Simulation summary

| Crystal | Space group | Method | Result |
|---|---|---|---|
| Cu4WSe5 | P3 | r²SCAN+rVV10 | cell volume V 776.0 Å³; number of formula units Z 4 |
| α-Zr(HPO3)2 | - | DFT-r2SCAN | cell volume V (Z = 1) 144.3 Å³; volume per atom 13.12 Å³ |